Calculated properties

Formula & Symmetry & Method & Remark & Result \\
\hline
Zr2YLiO6 & Pmn21 & r²SCAN & - & total magnetic moment per formula unit 0.00 μB \\
SrV12Mn16 & I-42m & GGA-PBE & - & total magnetic moment 0.00 μB/formula unit \\
WTa4Si3 & I4/mcm & r²SCAN & - & total magnetic moment per formula unit 0.00 μ_B \\
C10H10Cl6CoN2 & P-1 & r2SCAN+rVV10 & - & total magnetic moment 3.00 μB per formula unit \\
trilithium phosphate & P63mc & r2SCAN+rVV10 & - & total spin moment 0.00 μB per formula unit \\
Pd3Rh & Pmmm & HSE & doubtful; another spin order may be lower & magnetic moment 2.91 μB/formula unit \\
CdBa2Cl2F4 & I4/mmm & r2SCAN+rVV10 & - & total spin moment per formula unit 0.00 μB \\
Al2NiCo2 & R3m & DFT-LDA & another spin order may be lower & total spin moment per formula unit 1.81 μB \\
Fe5Co4Pd & P4/m & DFT-LDA & another spin order may be lower & total magnetic moment per formula unit 20.46 μ_B \\
SnSe2 & P-3c1 & r2SCAN+rVV10 & - & total magnetic moment per formula unit 0.00 μB \\
NiCo5FeMn & P4/mmm & GGA-PBEsol & another spin order may be lower & magnetic moment 10.50 μB/formula unit \\
Co4NbTi & F-43m & r²SCAN & - & total spin moment per formula unit 5.29 μB \\
C3A & R3c & r²SCAN & - & magnetic moment per formula unit 0.00 μB \\
Ru3LuC & Pm-3m & r²SCAN & - & total magnetic moment 0.00 μB per formula unit \\
BaSm5Al3Si9ON20 & P1 & r²SCAN & 4f moments left out & total spin moment 0.00 μB per formula unit \\
Mn3FeCo4B4 & Amm2 & GGA-PBEsol & another spin order may be lower & total magnetic moment per formula unit 9.11 μ_B \\
Ga4Ni4Eu3 & I-43m & r²SCAN & - & magnetic moment per formula unit 0.00 μB \\
Ce2PH2I & P-3m1 & r²SCAN & - & total magnetic moment 0.00 μB per formula unit \\
Rb2NaFeF6 & Fm-3m & r2SCAN+U & - & net magnetic moment 0.00 μB per formula unit \\
Al8Fe5 & I-43m & r²SCAN & - & net moment 0.00 μB/formula unit \\
Na2Rb3SiP3 & Pnma & LAK & - & total spin moment 0.00 μB per formula unit \\
SnY2Se5 & Amm2 & r2SCAN+rVV10 & - & net moment 0.00 μB/formula unit \\
Mg2BaF7 & Cmmm & r²SCAN & - & net magnetic moment 0.00 μB/formula unit \\
AlCo3B & Pm-3m & GGA-PBE & other calculations of this phase find no net moment & magnetic moment 1.06 μB/formula unit \\
Ca2V3O8 & C2/m & r2SCAN+U & the magnetic order is undecided & magnetic moment 3.00 μB/formula unit \\
cesium manganese trichloride & R-3m & r2SCAN+U+rVV10 & - & total magnetic moment per formula unit 0.00 μ_B \\
Au2Th & P6/mmm & GGA-PBE & - & total magnetic moment 0.00 μB per formula unit \\
Ba2ZrSnO6 & P-3m1 & HSEsol & - & total magnetic moment 0.00 μB per formula unit \\
NiCo2Y & R-3m & r²SCAN & - & total magnetic moment 0.00 μB per formula unit \\
BiPb3K3O6 & R3 & r²SCAN & - & magnetic moment 0.00 μB per formula unit \\
Pd9Co2Mg & I4/mmm & GGA-PBEsol & another spin order may be lower & net moment per formula unit 5.90 μB \\
GeNCl & Pca21 & r2SCAN+D4 & - & magnetic moment 0.00 μB/formula unit \\